Calculated properties

Ca5Si3F (space group I4/mcm) | DFT-r2SCAN | mean Bader basin volume V_Bader of Ca 15.0 Å3 | mean Bader basin volume V_Bader of Si 41.2 Å3 | mean Bader basin volume V_Bader of F 14.5 Å3
Sb4AlN5 (space group R3m), using the In4AlN5 cell parameters | DFT-PBEsol | lowest q = 0 optical phonon frequency ν_opt (minus sign if imaginary) -33.67 1/cm
ordered AlSb0.25As0.75 (space group P-43m), missing Al atom, at the allowed chemical potentials that minimize its formation energy | r2SCAN+rVV10 with HSE06 band edges (remark: further charges may be stable) | defect formation energy ΔHD,q (q = +3, EF = EV) 2.10 eV | defect formation energy ΔHD,q (q = +2, EF = EV) 2.54 eV | defect formation energy ΔHD,q (q = +1, EF = EV) 2.92 eV | defect formation energy ΔHD,q (q = 0, EF = EV) 3.40 eV | defect formation energy ΔHD,q (q = -1, EF = EV) 3.88 eV | defect formation energy ΔHD,q (q = -2, EF = EV) 4.86 eV
Na2Pr4O2Cl9 (space group P21/m) | DFT-r2SCAN | principal component of the electric field gradient at the sodium site 0.56 ×10²¹ V/m² | asymmetry parameter η of the Na EFG tensor 0.62 | magnitude of e²qQ/h at the Na site 1.40 MHz | highest-frequency Na NQR line 0.742 MHz | principal component of the electric field gradient at the oxygen site 0.58 ×10²¹ V/m² | asymmetry parameter η of the O EFG tensor 0.70
Ca5MgSe6 (space group C2/m) | r2SCAN+rVV10 | elastic constant C11 103 GPa | elastic constant C12 28.9 GPa | elastic constant C13 34.8 GPa | elastic constant C22 103 GPa | elastic constant C23 34.6 GPa | elastic constant C33 97.5 GPa
Pb3TcO6 (space group Cmc21) | r2SCAN+rVV10 | hole eff. mass (a direction) 3.0 m_0 | hole eff. mass (b direction) 15 m_0 | c-axis hole mass mh,c 46 m_0
Pt(001)/antifluorite-type Li2O(111) interface | r2SCAN+rVV10 with HSE06 band edges | Schottky barrier to the conduction band 4.63 eV
Hf3VRu4 (space group P4/mmm) | r2SCAN with spin–orbit coupling | local orbital moment on V for spin quantisation along the a axis -0.011 Bohr magnetons | m_orb(V) for M ∥ b -0.005 Bohr magnetons
SrAg2SnS4 (space group I222) | HSE06 with spin–orbit coupling | thermopower S (undoped, T = 600 K) -168 μV/K | thermopower S (undoped, T = 900 K) -103 μV/K
In3PS3 (space group Pmn21), 600 K | r2SCAN+rVV10 | median heat-carrier MFP 11 nm | thermal-conductivity-weighted median phonon group velocity 1.6 km/s | median τph (heat carriers) 7.2 ps
RbLiPbBr4 (space group P21/m) | r2SCAN+rVV10 | occupied Br 4p band center relative to the valence band maximum -1.33 eV
LaNi2Ga5 (space group Immm) | DFT-r2SCAN | absorption cross section per unit volume of a small sphere in water from 400 to 700 nm 14 μm²/μm³ | absorption cross section per unit volume of a small sphere in water from 700 to 1350 nm 5.3 μm²/μm³